Computed values

RS-DDH run on Co3 Ir1 P4 Ti4 [#215], lattice parameters set to Ti4Co3IrAs4 values finished: calculated band gap = 1.23 eV
HSE06 run on Fr4 O4 Os1 [#87] finished: calculated band gap = 2.16 eV
HSE06 run on LaFe4Cm3O12 [Pm] finished: calculated band gap = 3.64 eV
r²SCAN+SOC run on Ag1 Cu1 Ge1 Hg1 Se4 [#82], under biaxial strain of -0.5% in the (100) plane finished: calculated band gap = 0.00 eV
HSE06 run on CsPbTbCl6 [P312] (remark: 4f levels left out) finished: calculated band gap = 5.59 eV
HSE06 run on Cl4 Fr1 [#1] finished: calculated band gap = 3.03 eV
GW (G0W0 from r²SCAN) run on Li1 Na1 Rb2 Se2 [#115], lattice parameters set to Cs2NaLiSe2 values finished: calculated band gap = 3.78 eV
HSE06 run on Mg1 N2 Nb1 [#166] finished: calculated band gap = 0.00 eV
r²SCAN run on TiAlGe [Cmcm] finished: calculated band gap = 0.00 eV
r²SCAN+rVV10 run on Rb1 Te8 V5 [#12] finished: calculated band gap = 0.00 eV
HSE06 run on Cu1 Sb1 Sr1 [#187] finished: calculated band gap = 0.00 eV
LDA run on Ir1 O4 Ru1(010) slab [#65], d_slab = 6.3 Å finished: calculated band gap = 0.00 eV
r²SCAN run on Cu1 Pt5 [#12] finished: calculated band gap = 0.00 eV
HSE06 run on As1 Bi1 Hf4 P2(11-20) slab [#187], d_slab = 3.7 Å finished: calculated band gap = 0.00 eV
HSE06 run on Ba1 N2 O8 Zr1 [#164] finished: calculated band gap = 4.77 eV
HSE06 run on Hf3 S4 [#65] finished: calculated band gap = 0.00 eV